{"formula": "TaVPt14", "sg": "#123", "xc": "r²SCAN", "energy above hull [meV/atom]": 35, "cohesive energy [eV/atom]": 6.13, "states at Fermi level [per eV per atom]": 0.94, "unenhanced Sommerfeld coefficient [mJ/(mol K²)]": 35.2, "density [g/cm³]": 20.18, "formation energy with spin-orbit coupling [eV/atom]": -0.350}
{"formula": "Ni3Rh4Ir", "sg": "#12", "xc": "r²SCAN", "energy above hull [meV/atom]": 40, "cohesive energy [eV/atom]": 5.33, "states at Fermi level [per eV per atom]": 1.11, "unenhanced Sommerfeld coefficient [mJ/(mol K²)]": 20.88, "density [g/cm³]": 12.64, "formation energy with spin-orbit coupling [eV/atom]": 0.024}
{"formula": "Ba3AgUS6", "sg": "#167", "xc": "r2SCAN+rVV10", "isochoric heat capacity (50 K) [J/(mol K)]": 110, "isochoric heat capacity (100 K) [J/(mol K)]": 189, "isochoric heat capacity (200 K) [J/(mol K)]": 244, "isochoric heat capacity (298 K) [J/(mol K)]": 260, "isochoric heat capacity (600 K) [J/(mol K)]": 271, "isochoric heat capacity (1000 K) [J/(mol K)]": 273}
{"formula": "SrYCuS3", "sg": "#62", "xc": "r²SCAN", "isochoric heat capacity (50 K) [J/(mol K)]": 39.6, "isochoric heat capacity (100 K) [J/(mol K)]": 88.8, "isochoric heat capacity (200 K) [J/(mol K)]": 127.8, "isochoric heat capacity (298 K) [J/(mol K)]": 139.2, "isochoric heat capacity (600 K) [J/(mol K)]": 147.0, "isochoric heat capacity (1000 K) [J/(mol K)]": 148.8}
{"formula": "C49 titanium disilicide (TiSi2)", "xc": "r²SCAN", "energy above hull [meV/atom]": 0.0, "cohesive energy [eV/atom]": 5.22, "states at Fermi level [per eV per atom]": 0.24, "unenhanced Sommerfeld coefficient [mJ/(mol K²)]": 1.71, "density [g/cm³]": 4.07, "measured": "density 3.85 g/cm³ (C49, X-ray); TiSi2 (face-centred orthorhombic, Fddd): Sommerfeld coefficient 3.36 mJ/(mol K²) (single crystal, low-temperature heat capacity)"}
{"formula": "La2Ni2Cu3", "sg": "C2/m", "xc": "r²SCAN", "energy above hull [meV/atom]": 28, "cohesive energy [eV/atom]": 4.32, "states at Fermi level [per eV per atom]": 0.40, "unenhanced Sommerfeld coefficient [mJ/(mol K²)]": 6.51, "density [g/cm³]": 7.89}
{"formula": "MnNi6Ir", "sg": "P4/mmm", "xc": "r²SCAN", "energy above hull [meV/atom]": 31, "cohesive energy [eV/atom]": 4.87, "states at Fermi level [per eV per atom]": 0.97, "unenhanced Sommerfeld coefficient [mJ/(mol K²)]": 18.24, "density [g/cm³]": 10.81, "formation energy with spin-orbit coupling [eV/atom]": -0.091}
{"formula": "FeAl3Si2", "sg": "I4cm", "xc": "r²SCAN", "energy above hull [meV/atom]": 38, "cohesive energy [eV/atom]": 4.26, "states at Fermi level [per eV per atom]": 0.19, "unenhanced Sommerfeld coefficient [mJ/(mol K²)]": 2.64, "density [g/cm³]": 3.74}
{"formula": "Ca2IrGa2", "sg": "#12", "xc": "r²SCAN", "energy above hull [meV/atom]": 41, "cohesive energy [eV/atom]": 4.02, "states at Fermi level [per eV per atom]": 0.43, "unenhanced Sommerfeld coefficient [mJ/(mol K²)]": 5.10, "density [g/cm³]": 6.15, "formation energy with spin-orbit coupling [eV/atom]": -0.616}
{"formula": "Hf4FeN2", "sg": "#63", "xc": "r²SCAN", "energy above hull [meV/atom]": 29, "cohesive energy [eV/atom]": 6.85, "states at Fermi level [per eV per atom]": 0.38, "unenhanced Sommerfeld coefficient [mJ/(mol K²)]": 6.23, "density [g/cm³]": 13.09, "formation energy with spin-orbit coupling [eV/atom]": -1.185}
{"formula": "GeV4S8", "sg": "F-43m", "xc": "r²SCAN", "vibrational entropy (50 K) [J/(mol K)]": 16, "vibrational entropy (100 K) [J/(mol K)]": 74, "vibrational entropy (200 K) [J/(mol K)]": 208, "vibrational entropy (298 K) [J/(mol K)]": 315, "vibrational entropy (600 K) [J/(mol K)]": 526, "vibrational entropy (1000 K) [J/(mol K)]": 688}
{"formula": "U2N3H", "sg": "#12", "xc": "r²SCAN", "energy above hull [meV/atom]": 0.0, "cohesive energy [eV/atom]": 6.02, "states at Fermi level [per eV per atom]": 0.52, "unenhanced Sommerfeld coefficient [mJ/(mol K²)]": 7.44, "density [g/cm³]": 11.48, "formation energy with spin-orbit coupling [eV/atom]": -1.481}
{"formula": "VMnSi", "sg": "P-62m", "xc": "r²SCAN", "energy above hull [meV/atom]": 41, "cohesive energy [eV/atom]": 4.63, "states at Fermi level [per eV per atom]": 0.65, "unenhanced Sommerfeld coefficient [mJ/(mol K²)]": 4.62, "density [g/cm³]": 5.82}
{"formula": "LaCo3CuC", "sg": "P6/mmm", "xc": "PBEsol+DMFT", "electronic heat capacity coefficient γ [mJ/(mol K²)]": 15.978}
{"formula": "EuRu2As2", "sg": "#139", "xc": "r²SCAN", "energy above hull [meV/atom]": 0.0, "cohesive energy [eV/atom]": 4.89, "states at Fermi level [per eV per atom]": 0.45, "unenhanced Sommerfeld coefficient [mJ/(mol K²)]": 5.30, "density [g/cm³]": 8.90}
{"formula": "TiCu2Zn3", "sg": "#194", "xc": "r²SCAN", "energy above hull [meV/atom]": 65, "cohesive energy [eV/atom]": 2.94, "states at Fermi level [per eV per atom]": 0.42, "unenhanced Sommerfeld coefficient [mJ/(mol K²)]": 5.88, "density [g/cm³]": 7.53}
{"formula": "CoNiCd2", "sg": "P4/mmm", "xc": "PBEsol+DMFT", "electronic heat capacity coefficient γ [mJ/(mol K²)]": 11.504}
{"formula": "Pd9Sn2Sb", "sg": "#123", "xc": "r²SCAN", "energy above hull [meV/atom]": 17, "cohesive energy [eV/atom]": 4.29, "states at Fermi level [per eV per atom]": 0.30, "unenhanced Sommerfeld coefficient [mJ/(mol K²)]": 8.4, "density [g/cm³]": 11.33, "formation energy with spin-orbit coupling [eV/atom]": -0.452}
{"formula": "Y3Pt7Au2", "sg": "#166", "xc": "r²SCAN", "energy above hull [meV/atom]": 80, "cohesive energy [eV/atom]": 5.84, "states at Fermi level [per eV per atom]": 0.54, "unenhanced Sommerfeld coefficient [mJ/(mol K²)]": 15.1, "density [g/cm³]": 14.96, "formation energy with spin-orbit coupling [eV/atom]": -0.920}
{"formula": "Co3Ni2Ir3", "sg": "#12", "xc": "r²SCAN", "energy above hull [meV/atom]": 84, "cohesive energy [eV/atom]": 5.54, "states at Fermi level [per eV per atom]": 1.13, "unenhanced Sommerfeld coefficient [mJ/(mol K²)]": 21.28, "density [g/cm³]": 14.7, "formation energy with spin-orbit coupling [eV/atom]": 0.060}
{"formula": "Ca2Pd2In", "sg": "#15", "xc": "r²SCAN", "isochoric heat capacity (50 K) [J/(mol K)]": 51.0, "isochoric heat capacity (100 K) [J/(mol K)]": 94.5, "isochoric heat capacity (200 K) [J/(mol K)]": 115.5, "isochoric heat capacity (298 K) [J/(mol K)]": 120.5, "isochoric heat capacity (600 K) [J/(mol K)]": 123.5, "isochoric heat capacity (1000 K) [J/(mol K)]": 124.5}
{"formula": "In3Te4", "sg": "#166", "xc": "r2SCAN+rVV10", "density at 300 K [g/cm³]": 6.43, "static bulk modulus [GPa]": 31, "bulk modulus at 0 K [GPa]": 30, "bulk modulus at 300 K [GPa]": 25, "heat capacity at constant pressure at 300 K [J/(mol K)]": 176.4, "specific heat at 300 K [J/(g K)]": 0.206}
{"formula": "Mg6Pt5Ag", "sg": "P2/m", "xc": "r²SCAN", "energy above hull [meV/atom]": 7, "cohesive energy [eV/atom]": 4.26, "states at Fermi level [per eV per atom]": 0.22, "unenhanced Sommerfeld coefficient [mJ/(mol K²)]": 6.2, "density [g/cm³]": 10.76, "formation energy with spin-orbit coupling [eV/atom]": -0.763}
{"formula": "V5Ru2", "sg": "C2/m", "xc": "r²SCAN", "energy above hull [meV/atom]": 0.0, "cohesive energy [eV/atom]": 5.50, "states at Fermi level [per eV per atom]": 0.61, "unenhanced Sommerfeld coefficient [mJ/(mol K²)]": 10.01, "density [g/cm³]": 8.23}